r2SCAN+D3(BJ)-ATM predicts that Y substituting for Zr in Hf3ZrS7Te (P3m1) (1 in 4) (remark: doubtful: it includes the strain energy of another functional's geometry) has a substitutional energy of -0.3 eV.
PET-OMat-S (machine-learned potential) gives carbon substituting for nitrogen (site 4 of 4) in Mg2SnSiN4 (P2_1) (1 out of 16) a substitutional energy of 3.6 eV.
HSE06 gives selenium substituting for oxygen (2-fold site) in zinc tungstate (P2/c) (1 out of 16) (remark: doubtful: it relaxed to a cell whose proportions differ from the given one's by over 8%) a substitutional energy of 3.4 eV.
r2SCAN predicts that carbon substituting for boron in ZrCo3B2 (P6/mmm) (1 out of 12) has a substitutional energy of 1.1 eV.